First-principles data

| compound | space group | method | remark | result |
|---|---|---|---|---|
| Zr-Hf-Pt compound ZrHfPt | P4/nmm | DFT (r2SCAN) | - | cell volume 117.5 Å³; number of atoms in the cell 6 |
| Hf₂La₂O₇ pyrochlore | - | rVV10 | - | unit-cell volume 1287 Å³; number of atoms in the cell 88; volume per atom 14.62 Å³ |
| Ag2SnSeSTe | Cc | DFT (r2SCAN) | - | cell volume V 683.3 Å³; number of atoms in the cell 24; volume per atom 28.47 Å³ |
| LaCd5 | P6/mmm | optB88-vdW | - | cell volume V 147.5 Å³; number of formula units Z 1; volume per atom 24.59 Å³ |
| barium chromium sulfide BaCrS₂ | P4/nmm | DFT (LDA) | - | unit cell volume 177.0 Å³; number of formula units Z 2; volume per atom 22.13 Å³ |
| Al₃As₃BSb | Amm2 | LAK | - | cell volume V (16 atoms) 361.4 Å³ |
| Y-Ru compound YRu | Pm3̄m | rev-vdW-DF2 | - | unit cell volume 38.57 Å³; number of formula units Z 1; volume per atom 19.28 Å³ |
| Hg₆SSeTe₄ | C2 | DFT (LDA) | doubtful: it relaxed to a cell whose proportions differ from the given one's by over 8% | volume of the conventional unit cell (Z = 2) 628.5 Å³ |
| Ni3HgC | Pm-3m | PET-OMat-S (machine-learned potential) | - | conventional cell volume 58.06 Å³; number of atoms in the cell 5; volume per atom 11.61 Å³ |
| Ru2HfGa | Fm-3m | DFT (r2SCAN) | - | unit-cell volume 242.4 Å³; number of formula units Z 4; volume per atom 15.15 Å³ |
| rutile-type CoF₂ | - | DFT (PBE) | - | volume of the unit cell 72.21 Å³; number of formula units Z 2; volume per atom 12.03 Å³ |
| potassium calcium bismuth oxide KCaBi₂O₆ | Pmc2₁ | DFT (r2SCAN) | - | unit cell volume 290.2 Å³; number of atoms in the cell 20 |
| Al₃As₂Bi₂Ga | Cm | DFT (PBEsol) | - | conventional cell volume 433.2 Å³; number of atoms in the cell 16 |
| HfTiNi2Sn2 | Pmn21 | DFT (PBE) | - | conventional cell volume (12 atoms) 220.5 Å³ |
| Mo-Ag compound Mo₄Ag | I4/m | SevenNet-l3i5 (machine-learned potential) | - | volume of the unit cell (10 atoms) 163.1 Å³ |
| barium aluminum germanide BaAlGe | P6̄m2 | WC | - | unit cell volume (3 atoms) 83.17 Å³ |